Simulation summary

Task: estimate the r2SCAN result for NaTmS₂O₈ (P2₁/m).
Answer: vibrational Helmholtz free energy at 50 K 90 meV per atom, vibrational Helmholtz free energy at 100 K 88 meV per atom, vibrational Helmholtz free energy at 200 K 78 meV per atom, vibrational Helmholtz free energy at 298 K 62 meV per atom, vibrational Helmholtz free energy at 600 K -20 meV per atom and vibrational Helmholtz free energy at 1000 K -179 meV per atom

Task: estimate the r2SCAN+rVV10 result for C10H18MnN2O8 (P21/c).
Answer: vibrational Helmholtz free energy at 50 K 208 meV per atom, vibrational Helmholtz free energy at 100 K 207 meV per atom, vibrational Helmholtz free energy at 200 K 200 meV per atom, vibrational Helmholtz free energy at 298 K 189 meV per atom, vibrational Helmholtz free energy at 600 K 135 meV per atom and vibrational Helmholtz free energy at 1000 K 27 meV per atom